Compound & Space group & Functional & Energy above the hull (EAH) [meV atom⁻¹] & Cohesion energy [eV per atom] & D(E$_{F}$) [per eV per atom] & Unrenormalised electronic heat capacity coefficient [mJ/(mol K²)] & Crystal density [g/cm3] & DFT+SOC formation energy [eV per atom] \\
\hline
Co$_{9}$TiVW & No. 160 & r2SCAN & 79 & 5.01 & 0.87 & 24.7 & 10.04 & -0.015 \\
Ca5Au4Ga & P4/mmm & r2SCAN & 42 & 3.44 & 0.58 & 13.8 & 7.43 & -0.750 \\